{"compound": "NH4ScAs2O7", "space_group": "P21/c", "system": "O vacancy, site 4e at 0.01 0.52 0.27, in equilibrium with the phases into which the crystal would decompose", "method": "r2SCAN with HSE06 band edges", "remark": "further charges may be stable; The perfect crystal gains by a distortion that a defect or a carrier set off in another calculation, so it is probably unstable at 0 K, and these numbers are for the undistorted form", "defect formation energy ΔHD,q (q = +2, EF = EV) [eV]": -3.84, "defect formation energy ΔHD,q (q = +1, EF = EV) [eV]": -0.96, "defect formation energy ΔHD,q (q = 0, EF = EV) [eV]": 0.56}
{"compound": "Ag₈VS₆", "space_group": "Pmn2₁", "method": "DFT (r2SCAN)", "formation energy from the elements [eV atom⁻¹]": -0.30}
{"compound": "MgZr₃Pt₂AuAl₂", "space_group": "Amm2", "method": "DFT (r2SCAN)", "ρ_calc [g/cm^3]": 9.412, "⟨dNN⟩ [Å]": 2.707, "a-axis lattice constant [Å]": 3.654, "unit cell dimension b [Å]": 12.50, "c [Å]": 7.255, "mean distance d_avg of the 9 nearest atoms from the Au site [Å]": 2.735}
{"compound": "Li₂LaIO₆", "space_group": "R3̄", "method": "DFT (r2SCAN)", "electron effective mass for density of states calculations [mₑ]": 3.2, "conduction band effective density of states Nc at 300 K [cm^-3]": 1.5e+20, "energy offset of the second conduction band from the first [eV]": 1.70, "hole effective mass mh* [mₑ]": 3.3, "density-of-states mass md* for holes [mₑ]": 13, "valence band effective density of states Nv at 300 K [cm^-3]": 1.2e+21}